DFT results

HSE06+SOC predicts that a Ge0.25Si0.75/Ge0.84375Si0.15625 heterostructure, (001) orientation, at the in-plane lattice constant of Ge0.25Si0.75 has a conduction band offset ΔEc (positive if lower in the first layer) of 0.270 eV, a valence band offset ΔEv (positive if lower in the second layer) of -0.617 eV, a computed energy gap of the first layer of 1.020 eV and a computed energy gap of the second layer of 0.673 eV.
r2SCAN+U predicts that CrNiTl2F6 in I4/mmm has a formation energy per atom of -2.29 eV atom⁻¹.
r2SCAN+rVV10 predicts that Nb3Bi2Se6 in P6_3/mcm has a principal EFG component Vzz at the Bi site of 64.8 ×10²¹ V/m², an asymmetry parameter of the electric field gradient at Bi of 0.00, an unsigned quadrupole coupling constant (QCC) of Bi of 661 MHz, a frequency of the uppermost Bi NQR line of 110 MHz, a principal EFG component Vzz at the Nb site of -5.61 ×10²¹ V/m² and an asymmetry parameter of the electric field gradient at Nb of 0.25.
HSE06+SOC gives an In0.1875Ga0.8125As0.8125P0.1875/Al0.625Ga0.375As0.6875P0.3125 heterostructure, (001) orientation, at the in-plane lattice constant of GaAs a conduction band offset ΔEc (positive if lower in the first layer) of 0.245 eV, a valence band offset ΔEv (positive if lower in the second layer) of 0.425 eV, a computed energy gap of the first layer of 1.232 eV and a computed energy gap of the second layer of 1.903 eV.
r²SCAN predicts that CaNiGa3 in Cmcm has a closest Ni–Ga contact distance of 2.33 Å and a closest Ca–Ga contact distance of 3.02 Å.
HSE predicts that BiCaO2Br in P2_1/m has a computed bandgap energy of 4.51 eV.
r²SCAN predicts that Ho5O10Te2Cl3 in C2/m (remark: 4f levels left out) has a ΔE_hull of 0.0 meV atom⁻¹, a crystal density of 6.80 g cm⁻³ and a SOC-corrected formation energy of -2.936 eV atom⁻¹.
r2SCAN+rVV10 gives Al2MgTe2Se2 in P1 a K/G of 1.89, a speed of longitudinal sound waves of 3.84 km s⁻¹, a sound velocity vT (shear mode) of 2.14 km s⁻¹, a Debye sound velocity vD of 2.38 km s⁻¹, a Debye temperature (ΘD) of 232 K and a κ_min of 0.48 W m⁻¹ K⁻¹.
r²SCAN gives BeZnO2 in I-42d (temperature: 300, grain: 20) a highest principal lattice thermal conductivity (LTC) at 300 K from an r2SCAN phonon BTE calculation of 28.20 W m⁻¹ K⁻¹, an isotropic average of the lattice thermal conductivity tensor at 300 K without isotopic disorder (phonon Boltzmann equation, r2SCAN meta-GGA) of 28.18 W m⁻¹ K⁻¹, a four-phonon contribution to the total scattering rate of heat-carrying phonons at 300 K (BTE, r2SCAN) of 4.2 %, a phonon MFP at 50% of cumulative κL at 300 K from the Boltzmann transport equation with r2SCAN of 155.4 nm, a κL along a at 300 K (BTE, r2SCAN) of 28.20 W m⁻¹ K⁻¹ and a b-axis lattice thermal conductivity at 300 K from the Boltzmann transport equation with r2SCAN of 28.20 W m⁻¹ K⁻¹.
HSE gives a substitutional F impurity at the Se site in In2Zn3Se6 in R3 (Wyck. 9b, frac. coords. 0.04 0.37 0.46) a trap level Et − Ev (-/+) of 1.32 eV and a trap depth Ec − Et (-/+) of 0.56 eV.
r2SCAN+rVV10 predicts that PtY8Ge3Te4 in R-3m has a resistivity × MFP, worst axis of 53.3 ×10⁻¹⁶ Ω m².
AM05 predicts that NiAuIn in Imma (remark: doubtful: it includes the strain energy of another functional's geometry) has a formation energy per atom of -0.14 eV atom⁻¹.
r²SCAN predicts that the copper 2p core state in Cu2ScSi2 in I4/mmm (reference: copper, in space group 225) has a XPS binding energy referenced to EF of 933.85 eV, a core-level binding energy shift of 1.15 eV, an initial-state CLS of 1.23 eV and a final-state contribution to the core-level shift of -0.08 eV.
r²SCAN predicts that Li3ScBi2 in P-3m1 has a lowest ω_opt(Γ) (< 0 if imaginary) of 71.16 cm⁻¹.
r2SCAN+rVV10 shifted to the HSE06 gap predicts that YTmRb2Te4 in P2/m has a refractive index at 589 nm normal to the ab plane of 2.56, a refractive index nb at 589 nm of 2.81 and a refractive index n along [100] at λ = 589 nm of 2.82.
r2SCAN+SOC predicts that electrons in Be2SeS in I-42d has a peak τ-scaled power factor σS²/τ at 300 K of 8.7 ×10¹⁰ W/(m K² s), a peak τ-scaled power factor σS²/τ at 600 K of 24 ×10¹⁰ W/(m K² s) and a peak τ-scaled power factor σS²/τ at 900 K of 42 ×10¹⁰ W/(m K² s).